Computed values

With r2SCAN, we obtain for YSc2InN4 (yttrium scandium indium nitride) (P2/m) a cell volume V of 100.6 Å³ and a number of formula units Z of 1.

With r2SCAN, we obtain for F4O2V3 (P42/mnm) a cell volume V (18 atoms) of 202.0 Å³ and a volume per atom of 11.22 Å³.

Calculations on WCr2PtC (tungsten chromium platinum carbide) (P4/mmm) with HSE06 yield a cell volume V (Z = 1) of 64.37 Å³ and a volume per atom of 12.87 Å³.

With rMS-RPBEl, we obtain for CsInSe (cesium indium selenide) (P4/nmm) a cell volume V of 246.5 Å³, a number of formula units Z of 2 and a volume per atom of 41.09 Å³.

With r2SCAN, we obtain for Cu2ZnGeTe3S (Cm) a cell volume V of 396.8 Å³ and a number of formula units Z of 2.

Calculations on SrAu2Si2 (I4/mmm) with LAK yield a cell volume V of 204.6 Å³ and a number of atoms in the cell of 10.

Calculations on NiAs-type NbS (P63/mmc) with r2SCAN yield a cell volume V of 62.32 Å³ and a number of atoms in the cell of 4.

Calculations on MoP2 (molybdenum phosphide) (Cmc21) with r2SCAN yield a cell volume V (Z = 4) of 177.1 Å³.

With r2SCAN, we obtain for CaBe2Ge2-type Ir2Si2Tb a cell volume V of 165.9 Å³, a number of atoms in the cell of 10 and a volume per atom of 16.59 Å³.

Calculations on Li2Cu2CoO5 (lithium copper cobalt oxide) (C2/m) with PBEsol yield a cell volume V (20 atoms) of 174.4 Å³.

With PET-OMAD-S (machine-learned potential), we obtain for zinc-blende InSb (F-43m) a cell volume V of 276.8 Å³, a number of formula units Z of 4 and a volume per atom of 34.60 Å³.

Calculations on CsAuC8 (cesium gold carbide) (Pmmm) with r2SCAN+rVV10 yield a cell volume V (10 atoms) of 144.2 Å³.

Calculations on SrIrGaO6 (P312) with PBEsol yield a cell volume V of 122.9 Å³ and a number of atoms in the cell of 9.

With HSE12s, we obtain for CaNb2Ru3 (P4/mmm) a cell volume V of 102.3 Å³ and a number of formula units Z of 1.

With r2SCAN+rVV10, we obtain for Cl4Ga2O (P-1) a cell volume V of 327.7 Å³, a number of atoms in the cell of 14 and a volume per atom of 23.41 Å³.

Calculations on MgZn3O4 (magnesium zinc oxide) (P-43m) with r2SCAN yield a cell volume V of 94.36 Å³ and a number of atoms in the cell of 8.

Calculations on FeSi-type CoSi with GFN1-xTB (tight binding) yield a cell volume V (8 atoms) of 91.89 Å³.

Calculations on chalcopyrite CuInTe2 with r2SCAN+rVV10 yield a cell volume V of 477.8 Å³, a number of formula units Z of 4 and a volume per atom of 29.86 Å³.

With r2SCAN+rVV10, we obtain for Zr3TaNi2 (Fmm2) a cell volume V (24 atoms) of 414.4 Å³.

With PBEsol, we obtain for Ti4CdC2P (P-6m2) a cell volume V of 107.4 Å³ and a number of formula units Z of 1.

Calculations on Mg2STe (Cm) with HSE06 yield a cell volume V of 443.3 Å³ and a number of atoms in the cell of 16.

With PBE, we obtain for intermetallic In3Al (P-6m2) a cell volume V of 98.90 Å³ and a number of atoms in the cell of 4.

Calculations on Co2CuInMnSi (Pmmn) with r2SCAN yield a cell volume V of 640.3 Å³, a number of atoms in the cell of 48 and a volume per atom of 13.34 Å³.

With SevenNet-0 (machine-learned potential), we obtain for Ag2TaNb5O16 (silver tantalum niobium oxide) (P1) a cell volume V (24 atoms) of 313.7 Å³.

With r2SCAN, we obtain for NbNiGe (P4/nmm) a cell volume V of 85.41 Å³ and a number of formula units Z of 2.

With r2SCAN, we obtain for Sc2ZnSi (scandium zinc silicide) (P21/m) a cell volume V (Z = 2) of 151.8 Å³.

With r2SCAN, we obtain for Mg3STe2 (P-3m1) a cell volume V of 139.8 Å³ and a number of atoms in the cell of 6.

Calculations on Ti6PtPd (P4/mmm) with SevenNet-0 (machine-learned potential) yield a cell volume V of 130.1 Å³ and a number of atoms in the cell of 8.

Calculations on CHf2N2Nb (I4/mmm) with SCAN yield a cell volume V of 136.4 Å³ and a number of formula units Z of 2.

With PBEsol+D3(BJ), we obtain for simple cubic Sn a cell volume V (1 atom) of 26.74 Å³.

Calculations on Cu2ZnI4 (copper zinc iodide) (I-42m) with GFN1-xTB (tight binding) yield a cell volume V of 458.8 Å³ and a number of formula units Z of 2.

With rigid-ion Morse (force field), we obtain for O8SiSn3 (Pmm2) a cell volume V of 265.4 Å³ and a number of formula units Z of 2.